DFT results

[r2SCAN+rVV10] Ce₂H₂BrCl₃ [P3m1]: magnetic moment per formula unit = 2.0 μB
[DFT-r2SCAN] TcOs₂Al₃Ge₂ [P4/mmm]: magnetic moment per formula unit = 0.00 μB
[DFT-r2SCAN] Co2PdNi6 [C2/m] (remark: another spin order may be lower): magnetic moment per formula unit = 8.32 μB
[DFT-PBEsol] TbSF [P4/nmm] (remark: other calculations of this phase find no net moment): magnetic moment per formula unit = 6.0 μB
[r2SCAN+rVV10] Cd₄SeS₃ [P4̄3m]: magnetic moment per formula unit = 0.00 μB
[LDA+U] fluorite-type CrO₂ [Fm3̄m] (remark: another spin order may be lower): magnetic moment per formula unit = 2.00 μB
[HSEsol] RbZn₃ScS₅ [R3m]: magnetic moment per formula unit = 0.00 μB
[DFT (LDA)] Ta2MnAu9 [P4/mmm] (remark: another spin order may be lower): magnetic moment per formula unit = 4.45 μB
[DFT-r2SCAN] La₃Ge₂Si₂ [Immm]: magnetic moment per formula unit = 0.00 μB
[r2SCAN+rVV10] BPH₂ [P3m1]: magnetic moment per formula unit = 0.00 μB
[DFT-r2SCAN] La4Fe4AlGa [C2] (remark: another spin order may be lower): magnetic moment per formula unit = 7.54 μB
[DFT-r2SCAN] ScNi3H [Pm-3m]: magnetic moment per formula unit = 0.00 μB